Computed values

- LaYIr4 [F-43m]: DFT-r2SCAN electronic DOS at the Fermi energy 0.40 per eV per atom
- Pt3PdSrB [P6/mmm]: DFT-r2SCAN electronic DOS at the Fermi energy 0.38 per eV per atom
- VSc2C3 [Pbam]: DFT-r2SCAN electronic DOS at the Fermi energy 0.40 per eV per atom
- GaCu2CaSi [Imm2]: DFT-r2SCAN electronic DOS at the Fermi energy 0.35 per eV per atom
- Al7Au4Mg3 [C2/m]: DFT-r2SCAN electronic DOS at the Fermi energy 0.27 per eV per atom
- BaCa5Zn6 [Cmmm]: DFT-r2SCAN electronic DOS at the Fermi energy 0.69 per eV per atom
- TaV2B6 [P6/mmm]: DFT-r2SCAN electronic DOS at the Fermi energy 0.42 per eV per atom
- Sr2PdCu4Sb3 [P-4m2]: DFT-r2SCAN electronic DOS at the Fermi energy 0.23 per eV per atom
- PbCuTm [P63mc]: DFT-r2SCAN electronic DOS at the Fermi energy 0.12 per eV per atom
- USe2Cl [Cmcm]: r²SCAN+rVV10 electronic DOS at the Fermi energy 0.35 per eV per atom
- Mg2MnNi3 [P63/mmc]: DFT-r2SCAN electronic DOS at the Fermi energy 0.44 per eV per atom
- Ga4Zn4Y3 [Immm]: DFT-r2SCAN electronic DOS at the Fermi energy 0.44 per eV per atom